First-principles data

| Formula | Symmetry | System | Theory | Result |
|---|---|---|---|---|
| cubic NiSiTe | F-43m | wavelength: 633, thickness: 10 | DFT (PBEsol) | mean absorption of a small sphere in water from 400 to 700 nm 12.0 μm² per μm³; mean absorption of a small sphere in water from 700 to 1350 nm 3.1 μm² per μm³; mean ε2 of the transitions between bands from 800 to 2500 nm 68.8 |
| rhombohedral Mg3Ag12Hg3Ga2 | R32 | wavelength: 633, thickness: 10 | DFT (PBEsol) | mean absorption of a small sphere in water from 400 to 700 nm 12.3 μm² per μm³; mean absorption of a small sphere in water from 700 to 1350 nm 2.3 μm² per μm³; mean ε2 of the transitions between bands from 800 to 2500 nm 72.7 |
| orthorhombic BaRu2Sn2 | Fddd | - | r2SCAN meta-GGA | mean absorption of a small sphere in water from 400 to 700 nm 19.6 μm² per μm³ |
| tetragonal BaRu2Sb2 | I4/mmm | wavelength: 633, thickness: 10 | DFT (PBEsol) | mean absorption of a small sphere in water from 400 to 700 nm 17.7 μm² per μm³; mean absorption of a small sphere in water from 700 to 1350 nm 6.4 μm² per μm³; mean ε2 of the transitions between bands from 800 to 2500 nm 21.7 |
| tetragonal SrPd2Al2 | I4/mmm | wavelength: 633, thickness: 10 | DFT (PBEsol) | mean absorption of a small sphere in water from 400 to 700 nm 35.5 μm² per μm³; mean absorption of a small sphere in water from 700 to 1350 nm 2.5 μm² per μm³; mean ε2 of the transitions between bands from 800 to 2500 nm 38.6 |